First-principles data

PBEsol predicts that Au5Y4La (P4/mmm, No. 123) has a frequency of the lowest Γ-point optical mode (negative values denote imaginary frequencies) of 28.77 cm^-1.
LDA predicts that AuCs2Cl (Fm-3m, No. 225) has a frequency of the lowest Γ-point optical mode (negative values denote imaginary frequencies) of 60.69 cm^-1.
r2SCAN gives Al2InPAs2 (Imm2, No. 44) (at a pressure of 1 GPa) a frequency of the lowest Γ-point optical mode (negative values denote imaginary frequencies) of 79.88 cm^-1, an average lattice thermal conductivity at 300 K of 28.33 W/(m·K) and an average lattice thermal conductivity of the isotopically pure crystal at 300 K of 28.38 W/(m·K).
r2SCAN gives MgAgCl3 (P-31m) (+2.4% biaxial strain in the (11-20) plane, other dimensions held) a frequency of the lowest Γ-point optical mode (negative values denote imaginary frequencies) of 28.25 cm^-1, a mean high-frequency relative permittivity of 3.105 and a n_avg (long-wavelength limit, mean over directions) of 1.762.
GFN1-xTB (tight binding) gives niobium disulfide (R-3m, No. 166) ((0001)-plane biaxial strain: -0.5%) a frequency of the lowest Γ-point optical mode (negative values denote imaginary frequencies) of 163.3 cm^-1.
PBEsol predicts that PbAuSb (F-43m, No. 216) has a frequency of the lowest Γ-point optical mode (negative values denote imaginary frequencies) of 83.45 cm^-1.
PET-OMAD-S (machine-learned potential) predicts that Hg2Zr3Hf (P4mm, No. 99) (lattice fixed to that of HfZr3Pt2) has a frequency of the lowest Γ-point optical mode (negative values denote imaginary frequencies) of 77.76 cm^-1.
HISS predicts that NaBHfO4 (I-4) (on the lattice of NaBTiO4) has a frequency of the lowest Γ-point optical mode (negative values denote imaginary frequencies) of 111.7 cm^-1.
r2SCAN gives Zr3C2 (P-3m1, No. 164) ((11-20)-plane biaxial strain: +0.75%) a frequency of the lowest Γ-point optical mode (negative values denote imaginary frequencies) of 117.1 cm^-1.
PBEsol gives InTi3N (Pm-3m, No. 221) ((001)-plane biaxial strain: +2%) a frequency of the lowest Γ-point optical mode (negative values denote imaginary frequencies) of 162.3 cm^-1.
HSE06 predicts that BaCuSn3 (I4mm) (+1% biaxial strain in the (100) plane) has a frequency of the lowest Γ-point optical mode (negative values denote imaginary frequencies) of 63.35 cm^-1.
r2SCAN predicts that CaGeF6 (R-3, No. 148) (remark: doubtful: two programs disagree under PBEsol) has a frequency of the lowest Γ-point optical mode (negative values denote imaginary frequencies) of 96.64 cm^-1.